Simulation summary

Formula; Symmetry; Functional; Result
Zr₆CO; P3̄1c; r²SCAN; "reflectivity (450 nm) 50 %; reflectivity (550 nm) 54 %; reflectivity (633 nm) 54 %; reflectivity (650 nm) 53 %"
Ru6GaAl5; Immm; r²SCAN; "mean Bader atomic volume of ruthenium 20.6 Å³; mean Bader atomic volume of gallium 10.9 Å³; mean Bader atomic volume of aluminum 5.0 Å³"
Sr2GdTaO6; C2/m; r²SCAN; "m_h* (∥ b) 1.6 mₑ; effective mass of holes in a direction inclined at 10° to [101̄] 1.7 mₑ; effective mass of holes in a direction inclined at 25° to [101] 2.8 mₑ"
Ti3CoIr2; P4/mmm; r2SCAN with spin–orbit coupling; spin magnetisation 0.11 T
NaCaSiO₄H; P2₁; r²SCAN; "rms displacement u_rms of H along [100] at T = 298 K 0.141 Å; √⟨u_b²⟩ of H at 298 K 0.140 Å; u_rms of H along c at 298 K 0.138 Å; rms displacement u_rms of Si along [100] at T = 298 K 0.072 Å; √⟨u_b²⟩ of Si at 298 K 0.075 Å; u_rms of Si along c at 298 K 0.072 Å"
CuLaCa; I4mm; r2SCAN+rVV10; "Ca 3d projected DOS at the Fermi level (states/eV per Ca atom) 0.51; La 5d projected DOS at the Fermi level (states/eV per La atom) 1.55; La 4f projected DOS at the Fermi level (states/eV per La atom) 0.12; Cu 3d projected DOS at the Fermi level (states/eV per Cu atom) 0.14"
Ti₂Ba₃O₇; Fmm2; r2SCAN+D3(BJ)+SOC; cell volume per atom 14 Å^3/atom
Rh3ZnC; Pm-3m; r²SCAN; "colour parameter L* 81; a* coordinate in CIELAB color space 3; b* 7; C* value in CIELAB color space 8"